Simulation summary

Compound & Space group & System & Functional & Cubic force at classical thermal amplitudes (% of harmonic) & Percentage contribution of four-phonon processes to the scattering of heat-carrying phonons & Wave-like tunneling share of κ$_L$ in percent \\
\hline
ZnBeSe$_2$ & P$\bar{4}$m2 & temp. 300 K & r2SCAN & 17 & 9 & 0.00 \\